Calculations on Al4AgCoRu3 in Fmm2 ((001) plane strained biaxially by +3.6%) with PBEsol+DMFT yield an electronic specific heat coefficient of 36.585 mJ/(mol K²). With PBEsol+DMFT, we obtain for MnFe3PtCo in Pmm2 an electronic specific heat coefficient of 73.32 mJ/(mol K²).